First-principles data

crystal, space group, case, method, result
W₂PdPt₈, C2/m, -, r2SCAN, real part ε1 of the complex permittivity for 633 nm light -11; Im(ε) at 633 nm 32
CdFe₂PaO₆, P1, -, r2SCAN+U, saturation magnetization 0.094 T
BaCa₂ZnS₄, Cmcm, -, r2SCAN shifted to the HSE06 gap, index of refraction along a at a wavelength of 589 nm 2.28; refractive index at 589 nm for light polarized along b 2.27; c-axis refractive index at 589 nm 2.25
BaSr3Bi4O12, P1, -, r2SCAN, single-crystal elastic constant C45 -2.0 GPa; single-crystal elastic constant C46 4.3 GPa; single-crystal elastic constant C56 -1.1 GPa
4H-SiC, P63mc, "C on Si's site next to vanadium (V, which isn't a vacancy) on Si's site", r2SCAN, binding energy of the complex (energy released on pairing) for (C_Si-V_Si)• from C_Si× + V_Si• 0.05 eV; binding energy of the complex (energy released on pairing) for (C_Si-V_Si)× from C_Si× + V_Si× 0.21 eV; binding energy of the complex (energy released on pairing) for (C_Si-V_Si)′ from C_Si× + V_Si′ 0.15 eV
K2AgSbCl6, P-1, -, r2SCAN+rVV10 shifted to the HSE06 gap, n(0) 2.00; electronic contribution to the dielectric constant 4.02; n at 589 nm 2.12; Δn (long-wavelength limit) 0.039; Δn(589 nm) 0.056; Abbe no. 11
BiIn2SbO8, Cmmm, -, r2SCAN, 6s orbital population per Bi atom (occupied states) 1.0; DOS-weighted average of E − E_VBM over occupied Bi 6s states -9.08 eV; 6p orbital population per Bi atom (occupied states) 1.1; DOS-weighted average of E − E_VBM over occupied Bi 6p states -4.16 eV; 5s orbital population per In atom (occupied states) 0.5; DOS-weighted average of E − E_VBM over occupied In 5s states -4.95 eV
HfZr₄C₄, P-1, -, r2SCAN, heat of formation -1.0 eV atom⁻¹